Calculations on Sc3Si (No. 86) with r²SCAN yield a theoretical density of 3.14 g/cm³.

Calculations on Bi2BrO4Sm (No. 123) with r2SCAN+D4 yield a theoretical density of 8.38 g/cm³ and a ΔE vs. competing phases of -95 meV/atom.

Calculations on AuRb2Sn (No. 120) with r²SCAN yield a theoretical density of 5.26 g/cm³, a ΔE vs. competing phases of 50 meV/atom and a cohesive energy of 2.34 eV atom⁻¹.

Calculations on GeO4Ti (No. 216) with r²SCAN yield a theoretical density of 2.27 g/cm³, a ΔE vs. competing phases of 119 meV/atom and a cohesive energy of 5.77 eV atom⁻¹.

With r²SCAN, we obtain for Ga3Ir4Th2 (No. 64) a theoretical density of 14.71 g/cm³, a ΔE vs. competing phases of -18 meV/atom, a cohesive energy of 6.31 eV atom⁻¹ and a density of states at the Fermi level of 0.47 per eV per atom.

Calculations on CoIr2S5 (No. 31) with r2SCAN+rVV10 yield a theoretical density of 7.62 g/cm³, a ΔE vs. competing phases of 57 meV/atom, a cohesive energy of 4.93 eV atom⁻¹ and a density of states at the Fermi level of 0.18 per eV per atom.

Calculations on amorphous Si0.69Ca0.25Zr0.06O1.75 with r2SCAN+rVV10 (remark: a learned potential made the glass) yield a density (d) of 2.717 g/cm³, an elastic modulus (E) of 67.860 GPa, a ⟨CN_cation⟩ of 4.622, a mean bond distance of 1.912 Å and a formation energy per atom (E_form) of -3.113 eV atom⁻¹.

With PBEsol, we obtain for ordered Zr0.5Ti0.5S2 (No. 82) a theoretical density of 2.824 g/cm³, a mean nearest-neighbor separation of 2.281 Å, an a of 5.537 Å, a cell parameter along the c axis of 10.25 Å and an average of the 4 shortest interatomic distances from the Zr site of 2.407 Å.

With r2SCAN+rVV10, we obtain for HfZn3 (No. 194) a theoretical density of 10.07 g/cm³, a ΔE vs. competing phases of 9 meV/atom, a cohesive energy of 3.17 eV atom⁻¹ and a density of states at the Fermi level of 0.44 per eV per atom.

With r2SCAN+rVV10, we obtain for amorphous Al85Ge10La5 oxide (remark: a learned potential made the glass) a density (d) of 3.597 g/cm³, an elastic modulus (E) of 134.685 GPa, a ⟨CN_cation⟩ of 4.683, a mean bond distance of 1.862 Å and a formation energy per atom (E_form) of -3.083 eV atom⁻¹.

With r²SCAN, we obtain for Ti5Se (C2/m) a theoretical density of 5.24 g/cm³, a ΔE vs. competing phases of 177 meV/atom, a cohesive energy of 4.62 eV atom⁻¹ and a density of states at the Fermi level of 0.81 per eV per atom.

Calculations on Na3Mn5Ge6O20 (P-1) with r2SCAN+U yield a theoretical density of 4.49 g/cm³ and a ΔE vs. competing phases of -11 meV/atom.

With r²SCAN, we obtain for LaNPtSi (No. 129) a theoretical density of 9.318 g/cm³, a mean nearest-neighbor separation of 2.081 Å, an a of 3.975 Å, a cell parameter along the c axis of 8.482 Å and an average of the 4 shortest interatomic distances from the Pt site of 2.428 Å.

Calculations on B3VW (No. 63) with r²SCAN yield a theoretical density of 10.04 g/cm³, a ΔE vs. competing phases of 23 meV/atom, a cohesive energy of 6.84 eV atom⁻¹ and a density of states at the Fermi level of 0.36 per eV per atom.

Calculations on antiperovskite AlCEr3 with r²SCAN yield a theoretical density of 8.09 g/cm³, a ΔE vs. competing phases of -92 meV/atom and a density of states at the Fermi level of 0.09 per eV per atom.

With r²SCAN, we obtain for LaNiZn (Pnma) a theoretical density of 7.48 g/cm³, a ΔE vs. competing phases of 5 meV/atom, a cohesive energy of 3.71 eV atom⁻¹ and a density of states at the Fermi level of 0.69 per eV per atom.

With r2SCAN+U, we obtain for Mg6CrO8 (Fm-3m) a theoretical density of 3.68 g/cm³.

With r2SCAN+D3(BJ), we obtain for Zr2Sn2S5Se2Te (P3m1) (4 + 4 superlattice) a theoretical density of 4.836 g/cm³, a mean nearest-neighbor separation of 2.624 Å, an a of 3.744 Å, a cell parameter along the c axis of 48.98 Å, a Sn–neighbour distance averaged over the 6 closest atoms of 2.655 Å and a Zr–neighbour distance averaged over the 6 closest atoms of 2.639 Å.

With r²SCAN, we obtain for ordered BaPt2As0.5P0.5 (No. 22) a theoretical density of 8.938 g/cm³, a mean nearest-neighbor separation of 2.609 Å, a P–neighbour distance averaged over the 4 closest atoms of 2.276 Å and an As–neighbour distance averaged over the 4 closest atoms of 2.441 Å.

With r2SCAN+rVV10, we obtain for amorphous Zn0.65In0.14Ge0.13Si0.08O1.28 (remark: a learned potential made the glass) a mass per unit volume of 5.38 g/cm³.

With r²SCAN, we obtain for amorphous B19Nb10Ti21Zr50 (remark: a learned potential made the glass) a density (d) of 6.133 g/cm³, a mean bond distance of 2.944 Å and a formation energy per atom (E_form) of -0.0710 eV atom⁻¹.

With r2SCAN+rVV10, we obtain for amorphous Ge19Se76Sn5 (remark: a learned potential made the glass) a mass per unit volume of 4.27 g/cm³.

With r²SCAN, we obtain for Ca2NdO6Ru (No. 7) a theoretical density of 5.38 g/cm³ and a ΔE vs. competing phases of -17 meV/atom.

With r²SCAN, we obtain for KN4SrTaTi (No. 129) a theoretical density of 5.39 g/cm³ and a cohesive energy of 5.57 eV atom⁻¹.